DFT results

Compound  Symmetry  Theory  Result
orthorhombic TiTaNb5Ru7  Amm2  PET-OMat-S (machine-learned potential)  cell volume 446.2 Å³; number of formula units Z 2
rock-salt InP  -  PET-OMat-S (machine-learned potential)  cell volume V (8 atoms) 169.8 Å³; volume per atom 21.22 Å³
rhombohedral Sr2NBr  R-3m  r2SCAN meta-GGA  unit cell volume (hexagonal axes) 294.4 Å³; number of atoms in the cell 12
monoclinic Ag3ICl4  C2/m  r²SCAN+D4  unit cell volume (16 atoms) 383.8 Å³
orthorhombic Li2GeSSe2  Imm2  DFT (PBEsol)  volume of the conventional unit cell (12 atoms) 262.1 Å³
orthorhombic BaLuInO4  Pnma  r2SCAN meta-GGA  unit cell volume (Z = 4) 407.1 Å³
tetragonal Sc2O2Se  I4/mmm  SevenNet-0 (machine-learned potential)  unit cell volume (10 atoms) 149.8 Å³
Nb3Pt5  P4/mmm  r2SCAN meta-GGA  unit cell volume (8 atoms) 127.9 Å³